Calculated properties

Crystal	Space group	System	Theory	Result	expt.
Cl6Cs2InTi	Immm	-	r2SCAN+U+rVV10 shifted to the HSE06 gap	na(589 nm) 2.01; index of refraction along b at a wavelength of 589 nm 2.01; c-axis refractive index at 589 nm 2.00	-
BaCuGe3Sr	Fmmm	-	r²SCAN	Drude plasma frequency 1.62 eV; rms band velocity at the Fermi level 4.29 ×10⁵ m/s; resistivity–mean free path product (ρλ) 82.1 ×10⁻¹⁶ Ω m²; lowest plasma frequency ωp 1.23 eV; largest intraband plasma frequency 1.92 eV; ρλ product along the best axis 58.8 ×10⁻¹⁶ Ω m²	-
H3I3N2	P2_1/m	-	r2SCAN+rVV10	ΔHf 0.1 eV per atom	H3I3N2 (Pnma): formation enthalpy 0.189 eV/atom (298 K)
MoSiGe	P3212	+1.5% biaxial strain in the (0001) plane	GGA-PBEsol	lowest optical phonon frequency at Γ (imaginary shown as negative) 145.4 cm⁻¹	-
Br6Cs2MnV	Fm-3m	-	r2SCAN+U+rVV10	number of electrons in occupied 5p states per Cs atom 6.0; occupied Cs 5p band center relative to the valence band maximum -7.52 eV; number of electrons in occupied 3d states per Mn atom 5.2; occupied Mn 3d band center relative to the valence band maximum -4.26 eV; number of electrons in occupied 3d states per V atom 3.6; occupied V 3d band center relative to the valence band maximum -0.86 eV	-
hexagonal PuAl3	P63/mmc	-	r²SCAN	density of states at the Fermi level with spin-orbit coupling 0.78 per eV per atom	-
KLi6O6Ta	R-3m	for T = 600 K	r²SCAN	median heat-carrier MFP 9.9 nm; median group velocity of heat-carrying phonons 3.2 km s⁻¹; median heat-carrier lifetime 3.6 ps	-
Br6LiSr2Tl	R3	-	r2SCAN+rVV10 shifted to the HSE06 gap	direct absorption onset at α = 1 μm⁻¹ 4.83 eV; theoretical blueshift of the absorption onset from the bandgap 0.04 eV; direct absorption onset at α = 10 μm⁻¹ 5.24 eV; direct absorption coefficient at 589 nm 0.00 per μm; theoretical maximum power conversion efficiency of a 0.5 μm thick solar cell from direct absorption 0.0 %	-